compound, space group, functional, result
CdMnNb2O7, "Ima2, no. 46", PBE+U, conventional cell volume (Z = 4) 584.8 Å³
Ba5Bi2O2, "Ima2, no. 46", r2SCAN, conventional cell volume 1299 Å³; number of atoms in the cell 36
Hf3ScBi2As2, "P3m1, no. 156", HSEsol, conventional cell volume 175.7 Å³; number of formula units Z 1
Nd11As12Se11, "C2/m, no. 12", r²SCAN+rVV10, conventional cell volume (Z = 4) 3279 Å³; volume per atom 24.11 Å³
Pt2Al3, "P-3m1, no. 164", MEAM (force field), conventional cell volume 81.16 Å³; number of formula units Z 1
LaYW2C3, Cm, r2SCAN, conventional cell volume 222.3 Å³; number of formula units Z 2; volume per atom 15.88 Å³
ScNi2Pt2Au, Imm2, MACE-MPA-0 (machine-learned potential), conventional cell volume (12 atoms) 184.3 Å³; volume per atom 15.35 Å³
TiVC2, "P4/mmm, no. 123", r2SCAN, conventional cell volume 37.92 Å³; number of formula units Z 1